CaRh5P2 (space group Immm) by DFT-r2SCAN => average QTAIM charge of Ca 1.44 e, average QTAIM charge of Rh -0.26 e, average QTAIM charge of P -0.08 e
C12H12N2O3 (space group P-1) by r2SCAN+rVV10 => average QTAIM charge of C 0.17 e, average QTAIM charge of H 0.10 e, average QTAIM charge of O -0.75 e, average QTAIM charge of N -0.49 e
TlAcTa2O7 (space group P4/mmm) by DFT-r2SCAN => average QTAIM charge of Tl 0.84 e, average QTAIM charge of Ac 2.31 e, average QTAIM charge of Ta 2.96 e, average QTAIM charge of O -1.30 e
C12H22Br2MgN10O6 (space group P-1) by r2SCAN+rVV10 => average QTAIM charge of Mg 1.78 e, average QTAIM charge of C 0.36 e, average QTAIM charge of O -1.30 e, average QTAIM charge of N -0.64 e, average QTAIM charge of H 0.44 e, average QTAIM charge of Br -0.73 e
La2YZrO (space group P4/mmm) by r2SCAN+rVV10 => average QTAIM charge of La 0.67 e, average QTAIM charge of Y 1.14 e, average QTAIM charge of Zr -0.99 e, average QTAIM charge of O -1.49 e
CoCuGa2 (space group P4/mmm) by DFT-r2SCAN => average QTAIM charge of Co -0.31 e, average QTAIM charge of Cu -0.17 e, average QTAIM charge of Ga 0.24 e
Tl2NiMn2O6 (space group R-3) by r2SCAN+U+rVV10 => average QTAIM charge of Tl 0.73 e, average QTAIM charge of Ni 1.25 e, average QTAIM charge of Mn 1.99 e, average QTAIM charge of O -1.12 e
Ta5W5Mo2 (space group C2/m) by DFT-r2SCAN => average QTAIM charge of Ta 0.57 e, average QTAIM charge of W -0.48 e, average QTAIM charge of Mo -0.23 e
Li6AuCd5 (space group Immm) by DFT-r2SCAN => average QTAIM charge of Li 0.85 e, average QTAIM charge of Au -1.54 e, average QTAIM charge of Cd -0.71 e
Na4Ce3MnS8 (space group R-3m) by DFT-r2SCAN => average QTAIM charge of Na 0.87 e, average QTAIM charge of Ce 1.93 e, average QTAIM charge of Mn 1.30 e, average QTAIM charge of S -1.32 e
HfNi3 (space group P6_3/mmc) by DFT-r2SCAN => average QTAIM charge of Hf 1.64 e, average QTAIM charge of Ni -0.55 e
C12H11BrO4S (space group P-1) by r2SCAN+rVV10 => average QTAIM charge of C 0.21 e, average QTAIM charge of H 0.10 e, average QTAIM charge of O -1.22 e, average QTAIM charge of S 1.38 e, average QTAIM charge of Br -0.11 e
Hf2CoB2 (space group P4/mbm) by DFT-r2SCAN => average QTAIM charge of Hf 1.65 e, average QTAIM charge of Co -0.52 e, average QTAIM charge of B -1.39 e
Ca6InN5 (space group P6_3/mcm) by DFT-r2SCAN => average QTAIM charge of Ca 1.42 e, average QTAIM charge of In 1.00 e, average QTAIM charge of N -1.91 e
C4H8O8V (space group Aea2) by r2SCAN+U+rVV10 => average QTAIM charge of V 2.14 e, average QTAIM charge of H 0.39 e, average QTAIM charge of C 1.09 e, average QTAIM charge of O -1.20 e
CuNb13O33 (space group C2/m) by DFT-r2SCAN => average QTAIM charge of Cu 0.71 e, average QTAIM charge of Nb 2.89 e, average QTAIM charge of O -1.16 e